First-principles data

When Hg₃Zn₃TeS₂Se₃ in P31m is calculated with LDA, the conventional cell volume (Z = 1) is 298.1 Å³ and the volume per atom is 24.85 Å³.

When Mn₂PdZn in P4/mmm is calculated with rVV10, the unit cell volume is 58.42 Å³ and the number of formula units Z is 1.

When V6O7F5 in C2 is calculated with PET-OMat-S (machine-learned potential), the unit-cell volume (36 atoms) is 411.5 Å³ and the volume per atom is 11.43 Å³.

When Pt₂InSe₃ in R3̄m is calculated with r2SCAN+rVV10, the volume of the conventional unit cell (hexagonal axes, 36 atoms) is 826.2 Å³.

We ran r2SCAN on orthorhombic dinickel silicide and found that its unit cell volume is 127.8 Å³ and its number of atoms in the cell is 12.

We ran r2SCAN on CaGaNO in Pca21 and found that its unit cell volume (16 atoms) is 224.8 Å³ and its volume per atom is 14.05 Å³.

When BaLa₂BeS₅ in P2₁/c is calculated with r2SCAN, the cell volume (Z = 4) is 837.7 Å³.

We ran r2SCAN+D3(BJ)-ATM on Zn2AlNO2 in Cmc21 and found that its cell volume (24 atoms) is 268.7 Å³.

When V₅Pd in Cmmm is calculated with vdW-DF, the volume of the unit cell (Z = 2) is 170.6 Å³ and the volume per atom is 14.21 Å³.

When Al4AsSb3 in Cmmm is calculated with LDA, the unit cell volume is 326.0 Å³ and the number of formula units Z is 2.

When Ta₂NbN₃ in P6₃/mmc is calculated with PBE, the unit cell volume is 131.5 Å³, the number of formula units Z is 2 and the volume per atom is 10.96 Å³.

We ran PW91 on B7P3Sb4 in R3m and found that its unit cell volume (hexagonal axes, 42 atoms) is 664.7 Å³.

When CdTe (cadmium telluride) in P6₃/mmc is calculated with PBEsol, the cell volume V (4 atoms) is 109.6 Å³.

When L12 Pt3Fe in Pm-3m is calculated with PBE (remark: not the ground state), the unit cell volume is 59.72 Å³, the number of formula units Z is 1 and the volume per atom is 14.93 Å³.

When Pt₆NiZn₂ in Fmmm is calculated with r2SCAN, the unit cell volume is 512.9 Å³ and the number of formula units Z is 4.

When MnNi₅ in P4/mmm is calculated with r2SCAN (remark: not the ground state), the unit cell volume (Z = 1) is 66.43 Å³.

We ran PBEsol on Nb2WRh3Al6 in Cmmm and found that its cell volume is 348.5 Å³, its number of atoms in the cell is 24 and its volume per atom is 14.52 Å³.

We ran r2SCAN on rock-salt PbTe in Fm-3m and found that its volume of the conventional unit cell (8 atoms) is 278.9 Å³.

We ran rVV10 on ZrV₂S₄Se₂ in P3̄m1 and found that its conventional cell volume is 187.2 Å³, its number of atoms in the cell is 9 and its volume per atom is 20.80 Å³.

When monoclinic lanthanum tantalate is calculated with MACE-MPA-0 (machine-learned potential), the cell volume (24 atoms) is 334.9 Å³ and the volume per atom is 13.96 Å³.

When BaAl2GeSi in P3m1 is calculated with r2SCAN, the cell volume V is 122.7 Å³ and the number of atoms in the cell is 5.

When Cs₄MnAs₂S₈ in P1̄ is calculated with r2SCAN+rVV10, the volume of the conventional unit cell is 924.0 Å³, the number of atoms in the cell is 30 and the volume per atom is 30.80 Å³.

When AlGaZnO4 in Imma is calculated with r2SCAN+D4, the cell volume (Z = 4) is 274.0 Å³.

We ran PET-OMat-S (machine-learned potential) on LaNiRuIn₂ in P4/nmm and found that its conventional cell volume is 218.0 Å³ and its number of atoms in the cell is 10.